{"compound": "B3 beryllium selenide", "system": "point defect Li_Be", "method": "r2SCAN with HSE06 band edges", "remark": "further charges may be stable", "unpaired electrons (charge 0)": 1, "unpaired electrons (charge -1)": 0.00}
{"compound": "PdGeTe4", "space_group": "P2/m, #10", "method": "r2SCAN+rVV10", "states at Fermi level with spin-orbit coupling [per eV per atom]": 0.43}